AlGaInN3 [P3m1], (11-20) plane strained biaxially by -3% by r2SCAN → strain perpendicular to the (11-20) plane 2.196 %